{"compound": "tetragonal HfRhIn5", "space_group": "P4/mmm", "method": "HSE06", "volume of the unit cell (Z = 1) [Å³]": 149.9, "volume per atom [Å³]": 21.41}
{"compound": "L10 ZrHg", "space_group": "P4/mmm", "method": "LDA", "volume of the unit cell [Å³]": 39.80, "number of formula units Z": 1}
{"compound": "cotunnite-type barium dichloride", "method": "r2SCAN", "conventional cell volume [Å³]": 355.8, "number of formula units Z": 4, "volume per atom [Å³]": 29.65}
{"compound": "tetragonal WPtAu", "space_group": "P4/nmm", "method": "HSE06", "volume of the conventional unit cell (Z = 2) [Å³]": 96.56}